First-principles data

compound; symmetry; case; method; remark; result
hexagonal W7MoSe16; P-6m2, no. 187; F-for-Se substitution, site 6n at 0.5 0.5 0.37; r2SCAN+rVV10 with HSE06 band edges; -; "ε(+/0) − Ev 0.60 eV; Ec − ε(+/0) 0.89 eV; ε(0/-) − Ev 1.42 eV; Ec − ε(0/-) 0.07 eV"
triclinic disilver dimolybdate; -; Ta-for-Mo substitution, site 2i at 0.24 0.73 0.04, in equilibrium with the phases into which the crystal would decompose; r2SCAN with HSE06 band edges; -; "formation energy in the +1 charge state with the Fermi level at the valence band maximum 1.88 eV; formation energy in the 0 charge state with the Fermi level at the valence band maximum 1.42 eV; formation energy in the -1 charge state with the Fermi level at the valence band maximum 2.40 eV"
MgBeH4; Cmcm; -; r²SCAN; -; "shear modulus G 31 GPa; Young's modulus 72 GPa"
orthorhombic LiRh3; Imm2, no. 44; -; r²SCAN; -; "EFG Vzz (Li) 0.12 ×10²¹ V/m²; (Vxx − Vyy)/Vzz at the Li site 0.01; Li NQCC (absolute value) 0.115 MHz; maximum lithium nuclear quadrupole resonance (NQR) frequency 0.058 MHz"
tetragonal CoNi15Al4; P4/mmm, no. 123; -; r²SCAN; -; "EFG Vzz (Co) -3.83 ×10²¹ V/m²; (Vxx − Vyy)/Vzz at the Co site 0.00; Co NQCC (absolute value) 38.9 MHz; maximum cobalt nuclear quadrupole resonance (NQR) frequency 8.34 MHz"
orthorhombic K2Au2Se3S; Amm2, no. 38; -; r²SCAN; -; minimum optical phonon frequency ω_min at the Γ point (imaginary modes negative) 20.56 1/cm
C10H18AgN3O6; P-1; -; r2SCAN+rVV10; -; B0 18 GPa
Sc2Ti4Al3N3; C2/c; -; r²SCAN; -; "EFG Vzz (Sc) 2.47 ×10²¹ V/m²; (Vxx − Vyy)/Vzz at the Sc site 0.13; Sc NQCC (absolute value) 13.2 MHz; maximum scandium nuclear quadrupole resonance (NQR) frequency 2.82 MHz"
rhombohedral BiMg2AlO6; R3, no. 146; -; HSE06; -; "clamped-ion dielectric permittivity ε(∞) 3.96; refractive index 1.99; birefringence Δn 0.007; below-gap reflectance 0.110; clamped-ion polarisability 12.6 Å³ per formula unit"
tetragonal MgNbNi2; P4/mmm, no. 123; -; PET-OMat-S (machine-learned potential); -; "elastic modulus C44 84.48 GPa; Poisson's ratio (Voigt–Reuss–Hill average) 0.319; longitudinal sound velocity vl (polycrystalline) 5.120 km s⁻¹; vt (polycrystal) 2.642 km s⁻¹; Debye temperature from elastic constants 364.0 K"
RbK2CdH5; I4/mcm; -; r²SCAN; -; "E_hull 0.0 meV per atom; atomization energy per atom 1.94 eV atom⁻¹; mass per unit volume 2.67 g/cm³"
cubic Ba3Nb4O12; Im-3m, no. 229; -; r²SCAN; -; "bare Drude plasma energy 3.59 eV; lowest volume plasmon energy Ep 1.75 eV; above-plasmon transparency window width 2.18 eV; solar-weighted absorptance of an optically thick sample 55 %; visible light transmission (VLT) through a 10 nm film 98 %; ⟨ε2^inter⟩ (800–2500 nm) 1.1"
Sr2CaAs2; Ibam; at 600 K; r2SCAN+rVV10; -; "a-axis lattice thermal conductivity 0.98 W/(m K); lattice thermal conductivity along the b axis 0.69 W/(m K); κph ∥ c 0.89 W/(m K)"
ErBi2O4Cl; P4/mmm; interstitial H; HSE06; 4f levels left out; "ε(+/0) − Ev 2.45 eV; Ec − ε(+/0) 0.00 eV"
La2US5; Pnma; -; r²SCAN; -; "44 component of the elastic stiffness tensor in Voigt notation 42.4 GPa; 55 component of the elastic stiffness tensor in Voigt notation 33.6 GPa; 66 component of the elastic stiffness tensor in Voigt notation 41.8 GPa"
tetragonal Cs3InF6; I4/mmm, no. 139; -; r²SCAN; -; calculated minimum direct band gap 6.074 eV